compound & space group & method & remark & result \\
\hline
MgSnP2 & I-42d & r²SCAN & - & unit cell volume (Z = 4) 400.3 Å³ \\
La2GeAs & Cmcm & r2SCAN+rVV10 & - & volume of the unit cell 455.2 Å³; number of atoms in the cell 16; volume per atom 28.45 Å³ \\
PdPt2 & P-3m1 & PET-OMat-S (machine-learned potential) & - & unit cell volume 46.38 Å³; number of atoms in the cell 3; volume per atom 15.46 Å³ \\
rhombohedral Ir3Cu & R-3m, rhombohedral & GGA-PBEsol & - & conventional cell volume (hexagonal axes) 162.6 Å³; number of formula units Z 3; volume per atom 13.55 Å³ \\
orthorhombic MnFe3Ge8 & C222, orthorhombic & SevenNet-0 (machine-learned potential) & - & unit-cell volume (24 atoms) 354.8 Å³ \\
LaAuAs & I41md & HSE & - & volume of the conventional unit cell 287.2 Å³; number of formula units Z 4; volume per atom 23.94 Å³ \\
trigonal V3Co2NiSi3 & P3m1, trigonal & MACE-MPA-0 (machine-learned potential) & - & conventional cell volume (Z = 1) 122.9 Å³ \\
β-SrCN2 & R-3m, rhombohedral & optB88-vdW & - & cell volume V (hexagonal axes, Z = 3) 205.2 Å³ \\
Pt2CuGa4 & P4/mmm & r²SCAN & - & conventional cell volume 108.9 Å³; number of formula units Z 1; volume per atom 15.56 Å³ \\
hexagonal Pd2Ge & P-62m, hexagonal & MS-B86bl & - & unit cell volume 133.5 Å³; number of atoms in the cell 9; volume per atom 14.84 Å³ \\
YRuPbSi & P21/m & HSEsol & - & conventional cell volume (Z = 2) 161.8 Å³; volume per atom 20.22 Å³ \\
orthorhombic LiZn6AlO8 & Pmn21, orthorhombic & r2SCAN+rVV10 & - & cell volume 360.0 Å³; number of atoms in the cell 32 \\
HfSiC2 & P3m1 & PET-MAD-S 1.6 (machine-learned potential) & - & volume of the unit cell 104.9 Å³; number of formula units Z 2 \\
tetragonal K2MgGeSe4 & I-42m, tetragonal & rev-vdW-DF2 & - & volume of the unit cell 427.1 Å³; number of formula units Z 2 \\
Ti2Ni3 & Cmcm & GGA-PBEsol & - & unit cell volume 248.6 Å³; number of atoms in the cell 20; volume per atom 12.43 Å³ \\
rhombohedral NiCO3 & R-3c, rhombohedral & r²SCAN & - & unit cell volume (hexagonal axes, Z = 6) 267.5 Å³ \\
CaTe2O5 & P21/c & HSEsol & - & volume of the unit cell (Z = 4) 530.9 Å³ \\
monoclinic CsAgCdS2 & P2/c, monoclinic & GGA-PBEsol & doubtful: it relaxed to a cell whose proportions differ from the given one's by over 8% & unit cell volume 273.4 Å³; number of atoms in the cell 10 \\
orthorhombic Ti3Co4Sb3 & Imm2, orthorhombic & r²SCAN & - & volume of the unit cell 312.8 Å³; number of atoms in the cell 20 \\
CaS & F-43m & vdW-DF3-opt2 & - & cell volume V (Z = 4) 243.4 Å³; volume per atom 30.42 Å³ \\
rhombohedral Ti5C4N & R-3m, rhombohedral & r²SCAN & - & cell volume V (hexagonal axes, 30 atoms) 300.0 Å³ \\
tetragonal Ca2Pd2Bi & P4/mbm, tetragonal & r2SCAN+rVV10+SOC & - & volume of the unit cell (Z = 2) 227.1 Å³; volume per atom 22.71 Å³ \\
Ti2GeO & R3m & HSE & - & unit cell volume (hexagonal axes) 150.9 Å³; number of atoms in the cell 12 \\
Rb2InAuH6 & I4/mmm & GGA-PBEsol & - & unit-cell volume (Z = 2) 281.7 Å³ \\